Simulation summary

zinc-blende GaSb (F-43m) by PBE+rVV10L → unit-cell volume (Z = 4) 236.3 Å³
tau-boride Ti2Co21B6 by r2SCAN → conventional cell volume (116 atoms) 1128 Å³